Computed values

According to r²SCAN, cubic Lu2MgO4 [Fd-3m, no. 227] has a unit cell volume of 756.6 Å³ and a number of atoms in the cell of 56.
According to PBE+U, EuCoGe2 [Immm] has a unit cell volume of 623.7 Å³ and a number of atoms in the cell of 32.
At the rev-vdW-DF2 level, CsKLi2Te2 [P4mm] shows a unit cell volume of 199.7 Å³ and a number of atoms in the cell of 6.
At the PBEsol level, γ-dicobalt silicate shows a unit cell volume (Z = 8) of 524.0 Å³.
According to r²SCAN, NaCl-type magnesium telluride has a unit cell volume (Z = 4) of 210.6 Å³.
At the PBEsol level, rhombohedral YSc2N [R-3m, no. 166] shows a unit cell volume (hexagonal axes, Z = 3) of 228.3 Å³ and a volume per atom of 19.03 Å³.
According to PBE, monoclinic Ge3SiO8 [P2/m, no. 10] has a unit cell volume of 111.7 Å³ and a number of formula units Z of 1.
According to PET-OMAD-S (machine-learned potential), rhombohedral Zn2In3GaO8 [R-3m, no. 166] has a unit cell volume (hexagonal axes, 42 atoms) of 509.8 Å³ and a volume per atom of 12.14 Å³.
At the r2SCAN+rVV10 level, trigonal Rb3Tl2Br9 [P-3m1, no. 164] shows a unit cell volume of 476.7 Å³ and a number of formula units Z of 1.
According to r²SCAN, tetragonal Gd2PdO4 [I4/mmm, no. 139] has a unit cell volume (Z = 2) of 186.8 Å³ and a volume per atom of 13.34 Å³.
At the r²SCAN level, hexagonal Sr5Ga5Si [P-6m2, no. 187] shows a unit cell volume (Z = 1) of 292.2 Å³.
At the r²SCAN level, hexagonal CrMoPt6 [P-6m2, no. 187] shows a unit cell volume (8 atoms) of 120.7 Å³.